Task: estimate the PBEsol result for CaCuO2 (space group P4/mmm, tetragonal) (at 10 GPa).
Answer: lowest zone-center optical phonon frequency (negative if imaginary) 159.4 1/cm, ρ_ab (phonon-limited, 300 K) 3.285 μΩ·cm, c-axis ρ_e-ph at 300 K 143.6 μΩ·cm, λ_ep 0.098 and electron mean free path at 300 K 37.99 nm

Task: estimate the PBEsol result for PdMg (space group P4/mmm, tetragonal).
Answer: lowest zone-center optical phonon frequency (negative if imaginary) 236.1 1/cm

Q: What does PBEsol give for GaAlN2 (space group P4/mmm) (at 5 GPa)?
A: The lowest zone-center optical phonon frequency (negative if imaginary) is 230.2 1/cm, the directionally averaged lattice thermal conductivity κ_L at 300 K is 32.06 W/m·K, the 300 K lattice thermal conductivity (LTC) transverse to the c axis is 34.05 W/m·K, the c-axis κ_lat at 300 K is 28.08 W/m·K and the direction-averaged lattice contribution to the thermal conductivity at 300 K with every element isotopically pure is 32.29 W/m·K.

Task: estimate the PBEsol result for rhombohedral KNbO3 (space group R3m) (-0.75% biaxial strain in the (0001) plane).
Answer: lowest zone-center optical phonon frequency (negative if imaginary) 178.6 1/cm, directionally averaged lattice thermal conductivity κ_L at 300 K 8.484 W/m·K, 300 K lattice thermal conductivity (LTC) transverse to the c axis 8.457 W/m·K, c-axis κ_lat at 300 K 8.538 W/m·K and direction-averaged lattice contribution to the thermal conductivity at 300 K with every element isotopically pure 8.532 W/m·K
In experiments on unstrained KNbO3 (orthorhombic, Amm2), the thermal conductivity is 4 W/(m K).